First-principles data

Within PBEsol, orthorhombic In-Sn compound InSn (space group Fddd) is found to have a cell volume V (16 atoms) of 417.6 Å³.